DFT results

formula, space group, case, method, remark, result
Ag(111) on a HoN(100) substrate, -, -, r2SCAN+rVV10, -, shortest interatomic distance across the interface 2.47 Å; dipole-induced potential shift at the interface 1.56 eV
Ra₃SbO, Pm3̄m, -, r2SCAN+rVV10, -, formation enthalpy -1.58 eV atom⁻¹
pyrochlore Hg₂Os₂O₇, -, -, HSE06, -, calculated smallest valence-to-conduction band separation at the same k-point 0.90 eV
cubic perovskite LaGaO₃, -, holes, r2SCAN + SOC, -, "S (900 K, doping 1e+18 cm⁻³) 939 μV K⁻¹; S (900 K, doping 1e+19 cm⁻³) 741 μV K⁻¹; S (900 K, doping 1e+20 cm⁻³) 542 μV K⁻¹; S (900 K, doping 1e+21 cm⁻³) 344 μV K⁻¹"
Ti₃SnO₈, P2, "(001)-oriented surface, terminated by O over O and 2 Ti, from the bulk band edges", HSE06, -, valence band maximum below the vacuum level 8.11 eV
Ni₃CN, Cmcm, -, SevenNet-0 (machine-learned potential), -, formation enthalpy 0.42 eV atom⁻¹
MnRhAu₂, P4/mmm, -, r2SCAN, -, free-carrier plasma frequency 4.69 eV; root-mean-square Fermi velocity 4.95 ×10⁵ m/s; ρ0λ product 11.8 ×10⁻¹⁶ Ω m²; lowest plasma frequency ωp 4.41 eV; largest intraband plasma frequency 4.83 eV; ρλ along the most favorable axis 11.5 ×10⁻¹⁶ Ω m²
Ag₂CdSnS₄, I4̄2m, N replacing S (N_S), HSE06, -, acceptor ionization energy (0/−) 0.65 eV; transition level ε(0/−) measured down from the CBM 0.66 eV
C₅P₄, R3c, under 1 GPa, HSE06+D3(BJ), -, calculated direct band gap 3.167 eV
Cs₂Ag₂ThS₄, C2/m, -, HSE06, -, calculated smallest valence-to-conduction band separation at the same k-point 2.34 eV; calculated fundamental gap including spin–orbit effects 2.34 eV; calculated spin-orbit-corrected direct band-gap energy 2.34 eV
Er(IO3)3, P21/c, -, HSE06, 4f levels left out, calculated energy band gap 5.14 eV
TiV₂Co, Immm, -, r2SCAN + SOC, -, orbital moment of V for a-axis magnetisation -0.003 Bohr magnetons; mL(V) with spins along the c direction -0.001 Bohr magnetons
In₄AsP₃, P4̄3m, -, r2SCAN+rVV10, -, In-projected mean phonon frequency 122 cm⁻¹; As-projected mean phonon frequency 180 cm⁻¹; P-projected mean phonon frequency 289 cm⁻¹
benitoite-type BaSi₄O₉, -, -, r2SCAN, -, formation enthalpy -3.10 eV atom⁻¹
Fe(BF₄)F, C2/c, -, r2SCAN+U, -, mean combined spin moment of each Fe atom and the polarization it induces 4 Bohr magnetons
Zn₂SbN₃, Imm2, -, r2SCAN+rVV10, -, elastic shear modulus 68 GPa; modulus of elasticity 179 GPa